1. Pt8Ag (I4/mmm): r2SCAN elastic stiffness constant C11 355 GPa, elastic stiffness constant C12 180 GPa, elastic stiffness constant C13 216 GPa, elastic stiffness constant C33 318 GPa, elastic stiffness constant C44 86.7 GPa, elastic stiffness constant C66 52.1 GPa
2. C4H6B12Cs2I12N2 (C2/m): r2SCAN+rVV10 shifted to the HSE06 gap index of refraction at 57° to the a-axis for a wavelength of 589 nm 1.98, refractive index for 589 nm light polarised parallel to the b-axis 1.98, principal index of refraction at λ = 589 nm with vibration direction 25° from c 2.01
3. BaNd2Mo4O16 (C2/c): HSE06 (remark: 4f levels left out) calculated electronic band gap 4.85 eV
4. YScAu4Ga2 (R-3m): r2SCAN real part of the dielectric constant at a wavelength of 633 nm -13, imaginary permittivity ε″ at 633 nm 13
5. TaWNi (Ima2): PBEsol aggregate compressional wave velocity V_P 5.290 km/s, transverse sound velocity v_t of the polycrystalline aggregate 2.893 km/s, Debye temperature (elastic) 393.8 K
6. TlFe2S2 (Cmcm): r2SCAN elastic stiffness constant C11 95.1 GPa, elastic stiffness constant C12 30.6 GPa, elastic stiffness constant C13 25.4 GPa, elastic stiffness constant C22 60.1 GPa, elastic stiffness constant C23 31.6 GPa, elastic stiffness constant C33 102 GPa
7. YOF (P21/c): r2SCAN temperature coefficient of the conduction band edge at 300 K (fixed lattice) -0.55 meV/K, conduction band edge shift due to zero-point motion in a fixed cell -226 meV, conduction band edge shift at 300 K (fixed lattice) -319 meV
8. PbCo2(AsO4)2 (R-3): r2SCAN+U E above hull 12 meV atom⁻¹, volumetric mass density 6.24 g/cm³, formation energy with SOC -1.432 eV atom⁻¹
9. Hg2SBrCl (C2/m): r2SCAN+rVV10 shifted to the HSE06 gap n_∞ 2.24, clamped-ion dielectric permittivity ε(∞) 5.02, index of refraction at 589 nm 2.39, long-wavelength birefringence 0.241, 589 nm birefringence 0.312, Abbe value 9.6
10. Mg(AsF6)2 (P-1): r2SCAN+rVV10 mean atomic volume 11.7 A^3/atom
11. FePt2Cd (P4/mmm): r2SCAN+rVV10 (remark: doubtful: it includes the strain energy of another functional's geometry) E_form -0.37 eV atom⁻¹
12. Rb2CrCl2F4 (I4/mmm): HSE06 size of the largest magnetic moment inside any chromium atomic sphere 1.64 μB
13. Co2Pd6Cu (P-6m2): r2SCAN width of the hyperbolic frequency range 0.00 eV, mean interband ε″ (800–2500 nm) 50
14. LiTh2B3N6 (C2/c): PBEsol mean atomic volume 11.7 A^3/atom
15. BaAg3Au2 (P6/mmm): r2SCAN mean atomic volume 22.5 A^3/atom
16. BiCu3Ni4O12 (Im-3): r2SCAN volumetric mass density 7.35 g/cm³, formation energy ΔE_cp relative to the most competing phases 7 meV atom⁻¹, cohesive energy of the solid 4.28 eV atom⁻¹, D(E_F) 0.17 per eV per atom